Simulation summary

At the r2SCAN+rVV10 level, Ga₂BiP in I4̄2d shows a crystal density of 6.30 g cm⁻³, a ΔE vs. competing phases of 57 meV/atom and an energy of cohesion of 3.24 eV/atom.